Mg₇Hf₂Ni₂ in Cmmm by r2SCAN -> volume of the unit cell 440.7 Å³, number of formula units Z 2
RhPd₃Zn₄ in P4/mmm by LDA -> volume of the unit cell (8 atoms) 105.4 Å³
Rb₃KCu₂Sb₂ in Pm by BEEF-vdW -> volume of the unit cell 301.5 Å³, number of atoms in the cell 8
Ce₅Zr₃O₁₆ in C222 by r2SCAN -> volume of the unit cell 613.0 Å³, number of atoms in the cell 48
Zr₇Pd₁₆TlGa₈ in Fm-3m by PBEsol -> volume of the unit cell 2074 Å³, number of atoms in the cell 128
monoclinic NiTi by PET-OMAD-S (machine-learned potential) -> volume of the unit cell 53.17 Å³, number of formula units Z 2
BaCuScTe₃ in Cmcm by r2SCAN+rVV10 -> volume of the unit cell (24 atoms) 696.7 Å³
CuZn₂O₃ in P3m1 by SevenNet-0 (machine-learned potential) -> volume of the unit cell 145.8 Å³, number of formula units Z 2
cubic strontium chloride by r2SCAN -> volume of the unit cell 341.6 Å³, number of formula units Z 4
LiMg₂ in P6₃/mmc by PBEsol -> volume of the unit cell (6 atoms) 128.2 Å³
Si in I4/mmm by r2SCAN -> volume of the unit cell (2 atoms) 28.30 Å³, volume per atom 14.15 Å³
Hf₂ZnN in R-3m by PET-MAD-S 1.6 (machine-learned potential) -> volume of the unit cell (hexagonal axes) 185.2 Å³, number of atoms in the cell 12
Ir₅Pt in P4/mmm by PBEsol -> volume of the unit cell (6 atoms) 85.30 Å³, volume per atom 14.22 Å³
gold(I) iodide (AuI) in P4₂/ncm by r2SCAN+rVV10 -> volume of the unit cell 255.2 Å³, number of formula units Z 4
WRu₃ in Pmma by r2SCAN -> volume of the unit cell (Z = 2) 112.8 Å³
MnAu₂In in Pmmm by SevenNet-0 (machine-learned potential) -> volume of the unit cell (4 atoms) 72.62 Å³
Ni8Cu3Ga4Ge2Si2 in Amm2 by r2SCAN -> volume of the unit cell 487.5 Å³, number of formula units Z 2, volume per atom 12.83 Å³
LiMgAuSn in F-43m by PET-OMat-S (machine-learned potential) -> volume of the unit cell 297.5 Å³, number of formula units Z 4
Zr₂NiZn in P4/mmm by TPSS -> volume of the unit cell (4 atoms) 68.31 Å³
ScSnCl4F in C2 by r2SCAN+rVV10 -> volume of the unit cell 332.5 Å³, number of atoms in the cell 14
MgZn5Se6 in P3m1 by PET-OMAD-S (machine-learned potential) -> volume of the unit cell (12 atoms) 275.6 Å³
WC-type tantalum nitride by AM05 -> volume of the unit cell (2 atoms) 21.24 Å³
ordered AlAs₀.₅P₀.₅ in P-4m2 by GFN1-xTB (tight binding) -> volume of the unit cell 85.79 Å³, number of atoms in the cell 4
NaLiBF₅ in C2/c by PBEsol -> volume of the unit cell 374.8 Å³, number of formula units Z 4